Computed values

Fm-3m PbS(100) on F-43m GaAs(110) by r2SCAN+rVV10 -> ideal work of separation (W$_{sep}$) 0.393 J/m², shortest nearest-neighbour distance across the interface 2.39 Å, interface dipole potential step ΔV -0.868 eV
P$\bar{3}$m1 CaCd$_{2}$As$_{2}$(0001) on a R$\bar{3}$m Bi$_{2}$Te$_{3}$(0001) substrate by r2SCAN+rVV10 -> ideal work of separation (W$_{sep}$) 0.46 J/m², shortest nearest-neighbour distance across the interface 3.01 Å
P6$_{3}$/m Si$_{3}$N$_{4}$(10$\bar{1}$0) on an I$\bar{4}$2d CuAlS$_{2}$(101) substrate by r2SCAN+rVV10 -> ideal work of separation (W$_{sep}$) 1.37 J/m², shortest nearest-neighbour distance across the interface 1.73 Å, interface dipole potential step ΔV -0.710 eV
P6$_{3}$/mmc Ti$_{2}$GaC(0001) on a Pnma Cr$_{3}$C(010) substrate by r2SCAN+rVV10 -> ideal work of separation (W$_{sep}$) 5.66 J/m², shortest nearest-neighbour distance across the interface 2.50 Å, contact potential difference 0.06 eV
P6$_{3}$/mmc NiAs(10$\bar{1}$0) on an I$\bar{4}$3m Pd$_{16}$S$_{7}$(110) substrate by r2SCAN+rVV10 -> ideal work of separation (W$_{sep}$) 2.24 J/m², shortest nearest-neighbour distance across the interface 2.39 Å
I4/m CsAgO(100) on a Pmc2$_{1}$ AlGaN$_{2}$(010) [wurtzite (10-10)] substrate by r2SCAN+rVV10 -> ideal work of separation (W$_{sep}$) 0.92 J/m², shortest nearest-neighbour distance across the interface 1.82 Å, interface dipole potential step ΔV -1.77 eV
P$\bar{3}$m1 Er$_{2}$O$_{2}$Se(0001) on an Ibam Ba$_{2}$ZnAs$_{2}$(110) substrate by r2SCAN+rVV10 -> ideal work of separation (W$_{sep}$) 0.474 J/m², shortest nearest-neighbour distance across the interface 2.69 Å, interface dipole potential step ΔV 0.748 eV
I$\bar{4}$2d AgInTe$_{2}$(110) on a P$\bar{3}$m1 Ho$_{2}$O$_{2}$Se(01$\bar{1}$1) substrate by r2SCAN+rVV10 -> ideal work of separation (W$_{sep}$) 0.40 J/m², shortest nearest-neighbour distance across the interface 2.77 Å, interface dipole potential step ΔV 0.82 eV
Pnnm Zr2Se(100) on P4/nmm SnO(001) by r2SCAN+rVV10 (remark: this method failed a lab check: work of separation) -> ideal work of separation (W$_{sep}$) 0.97 J/m²
R3m GeTe(11-20) on Ia-3 Gd2O3(110) by r2SCAN+rVV10 -> ideal work of separation (W$_{sep}$) 0.805 J/m², shortest nearest-neighbour distance across the interface 1.85 Å, interface dipole potential step ΔV 2.07 eV
R$\bar{3}$m Bi$_{2}$GeTe$_{4}$(0001) on a Pbca HfO$_{2}$(010) substrate by r2SCAN+rVV10 -> ideal work of separation (W$_{sep}$) 0.395 J/m², shortest nearest-neighbour distance across the interface 2.94 Å, interface dipole potential step ΔV -0.555 eV
Pnma GdScO$_{3}$(001) on a P$\bar{4}$m2 InGaP$_{2}$(100) [zincblende (110)] substrate by r2SCAN+rVV10 -> ideal work of separation (W$_{sep}$) 1.52 J/m², shortest nearest-neighbour distance across the interface 1.92 Å, interface dipole potential step ΔV -1.45 eV
R$\bar{3}$m RbNdSe$_{2}$(10$\bar{1}$4) on a P4mm PbTiO$_{3}$(100) substrate by r2SCAN+rVV10 -> ideal work of separation (W$_{sep}$) 0.77 J/m², shortest nearest-neighbour distance across the interface 2.50 Å, interface dipole potential step ΔV 0.23 eV
AgMg(110) on C-ended W2C(110) (ζ-Fe2N structure) by r2SCAN+rVV10 -> separation work 2.10 J/m², work of adhesion (limited to the metal's work of cohesion) 2.10 J/m², Young's contact angle 21 °, equilibrium interface separation d$_{eq}$ 2.01 Å
P6$_{4}$22 TaSi$_{2}$(0001) on a Pnnm FeP$_{2}$(010) substrate by r2SCAN+rVV10 (remark: this method failed a lab check: work of separation) -> ideal work of separation (W$_{sep}$) 2.73 J/m²
P4$_{1}$2$_{1}$2 SiO$_{2}$(001) on a P2$_{1}$/c TaON(100) substrate by r2SCAN+rVV10 -> ideal work of separation (W$_{sep}$) 2.93 J/m², shortest nearest-neighbour distance across the interface 1.65 Å, interface dipole potential step ΔV 1.10 eV
V(110) on Zr-ended Zr2SnC(0001) (211 MAX structure) by r2SCAN+rVV10 -> separation work 4.29 J/m², work of adhesion (limited to the metal's work of cohesion) 4.29 J/m², Young's contact angle 62 °, equilibrium interface separation d$_{eq}$ 2.60 Å
I4$_{1}$/amd YSi$_{2}$(001) on a Fm$\bar{3}$m LaS(100) substrate by r2SCAN+rVV10 -> ideal work of separation (W$_{sep}$) 1.36 J/m², shortest nearest-neighbour distance across the interface 2.87 Å, contact potential difference 2.48 eV
Pm$\bar{3}$m Pd$_{3}$Sn(100) on an I4/mmm Na$_{3}$PaF$_{8}$(001) substrate by r2SCAN+rVV10 (remark: this method failed a lab check: work of separation) -> ideal work of separation (W$_{sep}$) 0.457 J/m²
I4/mcm W$_{5}$Si$_{3}$(101) on a Pbcn W$_{2}$C(010) substrate by r2SCAN+rVV10 -> ideal work of separation (W$_{sep}$) 5.38 J/m², shortest nearest-neighbour distance across the interface 1.97 Å, contact potential difference 0.05 eV
Pnnm CaBr$_{2}$(100) on a P6$_{3}$mc CdSe(10$\bar{1}$0) substrate by r2SCAN+rVV10 -> ideal work of separation (W$_{sep}$) 0.450 J/m², shortest nearest-neighbour distance across the interface 2.81 Å, interface dipole potential step ΔV 0.901 eV
C2/m Ni3Sn4(001) on Pnma Sb2Se3(100) by r2SCAN+rVV10 (remark: this method failed a lab check: work of separation) -> ideal work of separation (W$_{sep}$) 0.710 J/m²
I4/mmm WSi2(101) on P63/mmc MoS2(0001) by r2SCAN+rVV10 (remark: this method failed a lab check: work of separation) -> ideal work of separation (W$_{sep}$) 0.391 J/m²
Fm-3m MgO(100) on Amm2 La4O4Se3(100) by r2SCAN+rVV10 -> ideal work of separation (W$_{sep}$) 0.413 J/m², shortest nearest-neighbour distance across the interface 2.38 Å, interface dipole potential step ΔV -0.215 eV
P$\bar{3}$m1 MgCl$_{2}$(0001) on a P$\bar{3}$m1 MgO$_{2}$H$_{2}$(0001) substrate by r2SCAN+rVV10 -> ideal work of separation (W$_{sep}$) 0.192 J/m², shortest nearest-neighbour distance across the interface 2.42 Å, interface dipole potential step ΔV -0.00207 eV
F$\bar{4}$3m ZnTe(110) on a Cmcm Ta$_{3}$N$_{5}$(001) substrate by r2SCAN+rVV10 -> ideal work of separation (W$_{sep}$) 0.598 J/m², shortest nearest-neighbour distance across the interface 1.97 Å, interface dipole potential step ΔV 0.230 eV
Pa$\bar{3}$ PdAs$_{2}$(100) on a P4/nmm SnO(001) substrate by r2SCAN+rVV10 (remark: this method failed a lab check: work of separation) -> ideal work of separation (W$_{sep}$) 0.62 J/m²
I4/m Nb$_{5}$Se$_{4}$(100) on a Fm$\bar{3}$m BaF$_{2}$(110) substrate by r2SCAN+rVV10 (remark: this method failed a lab check: work of separation) -> ideal work of separation (W$_{sep}$) 0.136 J/m²
Cmcm YSi(001) on Pbam Ru5Si3(110) by r2SCAN+rVV10 -> ideal work of separation (W$_{sep}$) 3.51 J/m², shortest nearest-neighbour distance across the interface 2.33 Å, contact potential difference -1.66 eV
Cc Cu2SiSe3(010) on P43212 Cu2S(100) by r2SCAN+rVV10 -> ideal work of separation (W$_{sep}$) 0.541 J/m², shortest nearest-neighbour distance across the interface 2.22 Å, interface dipole potential step ΔV 0.0412 eV
Fm$\bar{3}$m Ag(110) on a P$\bar{4}$3m Cu$_{3}$NbS$_{4}$(110) substrate, lattice match 3 by r2SCAN+rVV10 (remark: this method failed a lab check: work of separation) -> ideal work of separation (W$_{sep}$) 0.962 J/m²
P63/mmc C(0001) on C2/c Cu6Sn5(110) by r2SCAN+rVV10 -> ideal work of separation (W$_{sep}$) 0.39 J/m², shortest nearest-neighbour distance across the interface 2.35 Å, contact potential difference -0.01 eV